Simulation summary

- trigonal GaBPSb [P3m1, trigonal], -4.5% [0001] uniaxial strain: PBE energy relative to the unstrained cell 29.26 meV/atom, uniaxial stress, positive in tension -10.77 GPa
- tetragonal BeSbF₅ [P4/n, tetragonal]: r2SCAN+rVV10 hole self-trapping energy 1.53 eV, depth of the self-trapped hole's level 3.46 eV